Q: What does HSE give for CaCu4P2 in R-3m (+1% biaxial strain in the (0001) plane, other dimensions held)?
A: The minimum optical phonon frequency ω_min at the Γ point (imaginary modes negative) is 71.06 cm^-1.

Q: What does HSE give for PtNi2Pb in I-4m2?
A: The minimum optical phonon frequency ω_min at the Γ point (imaginary modes negative) is 126.2 cm^-1.

Q: What does HSE give for LaRh2Si2N in I4/mmm?
A: The minimum optical phonon frequency ω_min at the Γ point (imaginary modes negative) is 107.2 cm^-1.

Task: estimate the PET-OMat-S (machine-learned potential) result for delta-Pd2Al3.
Answer: minimum optical phonon frequency ω_min at the Γ point (imaginary modes negative) 136.9 cm^-1

Q: What does SevenNet-l3i5 (machine-learned potential) give for InGaAl4N3P3 in Cm (+1.5% uniaxial strain along [100])?
A: The minimum optical phonon frequency ω_min at the Γ point (imaginary modes negative) is 77.57 cm^-1.

Task: estimate the GGA-PBEsol result for ordered ScTe0.5S0.5 in R3m (biaxially strained by -1% in the (11-20) plane).
Answer: minimum optical phonon frequency ω_min at the Γ point (imaginary modes negative) 148.9 cm^-1

Q: What does optB88-vdW give for A7 Sb?
A: The minimum optical phonon frequency ω_min at the Γ point (imaginary modes negative) is 106.3 cm^-1.

Q: What does PET-OMat-S (machine-learned potential) give for GaAl3P3Sb in Cm (2 GPa)?
A: The minimum optical phonon frequency ω_min at the Γ point (imaginary modes negative) is 56.46 cm^-1.